| Compound | Symmetry | System | Method | Density of states within about 0.4 eV of the Fermi level [states/eV per atom] |
|---|---|---|---|---|
| AsMoP | Pmc21 | (1,1) superlattice | r²SCAN+D3(BJ) | 0.195 |
| Sc4Pt2PdCu | R-3m | Ag substituting for Pt, 1 in 8 | GGA-PBEsol | 0.689 |
| HfZrMoZn | P4mm | neutral Zn vacancy, 32-atom cell | HISS | 0.672 |
| 4Hb-TaSe2 | P63/mmc | -2.4% uniaxial strain along [11-20] | MS0 | 0.521 |